Computed values

1. orthorhombic Mn₈Si [Cmcm]: r²SCAN conventional cell volume 472.0 Å³, number of formula units Z 4
2. RbP2N3S [P21]: r²SCAN+rVV10 volume of the conventional unit cell (14 atoms) 232.8 Å³
3. hexagonal Hf₂N₂Te [P6₃/mmc]: PET-OMAD-S (machine-learned potential) conventional cell volume (Z = 2) 159.9 Å³
4. rhombohedral Hf₅B₁₂ [R3̄m]: r²SCAN unit cell volume (hexagonal axes, 51 atoms) 526.8 Å³
5. PtPd3Ge2Si2 [Amm2]: PBE cell volume V 246.6 Å³, number of formula units Z 2
6. monoclinic NaFe(SeO₃)₂ [P2₁/c]: r²SCAN volume of the unit cell 250.6 Å³, number of formula units Z 2
7. GaAl2P3 [Imm2]: LDA cell volume V (Z = 2) 239.0 Å³
8. orthorhombic BeCdSn₂Sb₂As₂ [Fmm2]: PBEsol unit cell volume (32 atoms) 882.6 Å³
9. tetragonal Ca₄MnTe₅ [I4̄]: r²SCAN+rVV10 cell volume V 817.6 Å³, number of formula units Z 2
10. monoclinic Pt₂S₃Te [C2/m]: r²SCAN+D3(BJ) cell volume V (24 atoms) 509.5 Å³, volume per atom 21.23 Å³
11. cubic Cs₂UBr₆ (cesium hexabromouranate(IV)) [Fm3̄m]: r²SCAN+U unit cell volume 1415 Å³, number of formula units Z 4
12. orthorhombic Sc(OCN)(OH)₂ [Ima2]: HSE06 conventional cell volume 425.6 Å³, number of formula units Z 4
13. rhombohedral NiGaSbS₄ [R3̄m]: r²SCAN+rVV10 unit cell volume (hexagonal axes, Z = 6) 853.4 Å³
14. monoclinic Na₂TiF₅ [P2₁/c]: r²SCAN unit cell volume 415.7 Å³, number of formula units Z 4, volume per atom 12.99 Å³
15. tetragonal Zr₃Ru₂Ir [P4/mmm]: HSE06 cell volume (Z = 1) 103.9 Å³, volume per atom 17.31 Å³
16. monoclinic Pb₂UO₂(TeO₃)₃ [P2₁/c]: r²SCAN cell volume (68 atoms) 1106 Å³